ensemble Monte Carlo (on r2SCAN's valleys corrected by HSE06) gives CdSr2As2 (Cmc21) a fall of the electrons' velocity between the field of its maximum and twice that field of 34 %, a maximum drift velocity of electrons of 1.39 10⁷ cm/s, a field at which electrons reach 90% of their maximum velocity of 16 kV/cm, an electron mobility along the field by Monte Carlo of 870 cm²/(V s), a field at the electrons' peak velocity of 22 kV/cm and a mean energy of electrons at 100 kV/cm of 0.625 eV. ensemble Monte Carlo (on r2SCAN's valleys corrected by HSE06) predicts that SnMgP2 (I-42d) has a fall of the electrons' velocity between the field of its maximum and twice that field of 29 %, a maximum drift velocity of electrons of 1.40 10⁷ cm/s, a field at which electrons reach 90% of their maximum velocity of 15 kV/cm, an electron mobility along the field by Monte Carlo of 1400 cm²/(V s), a field at the electrons' peak velocity of 22 kV/cm and a mean energy of electrons at 100 kV/cm of 0.323 eV. ensemble Monte Carlo (on r2SCAN's valleys corrected by HSE06) gives zinc-blende cadmium telluride a fall of the electrons' velocity between the field of its maximum and twice that field of 35 %, a maximum drift velocity of electrons of 1.48 10⁷ cm/s, a field at which electrons reach 90% of their maximum velocity of 9.7 kV/cm, an electron mobility along the field by Monte Carlo of 1400 cm²/(V s), a field at the electrons' peak velocity of 12 kV/cm and a mean energy of electrons at 20 kV/cm of 0.703 eV.